First-principles data

1. trigonal ZrIn₂F₆ [P3̄m1, trigonal]: r²SCAN+rVV10 lowest optical-branch frequency at the BZ center (negative for an imaginary mode) 43.10 cm-1
2. monoclinic TiRb₂I₄F₂ [C2/m, monoclinic]: r²SCAN+rVV10 electron DOS mass mde 5.1 m_0, effective DOS Nc (T = 300 K) 2.9e+20 cm⁻³, energy distance from the lowest conduction band to the next 0.77 eV, hole eff. mass 1.2 m_0, density of states effective mass of holes 2.9 m_0, Nv at 300 K 1.2e+20 cm⁻³
3. triclinic C₅H₁₂MgN₂O₉ [P1̄, triclinic]: r²SCAN+rVV10 CBM effective mass 14.00 m_0
4. BaSrCuGe [R3m]: r²SCAN+rVV10 principal EFG component Vzz at the Ba site -9.33 ×10²¹ V/m², barium electric field gradient (EFG) asymmetry parameter 0.00, magnitude of the Ba quadrupole coupling constant 53.2 MHz, highest NQR transition frequency for Ba 26.6 MHz, principal EFG component Vzz at the Sr site -1.49 ×10²¹ V/m², strontium electric field gradient (EFG) asymmetry parameter 0.00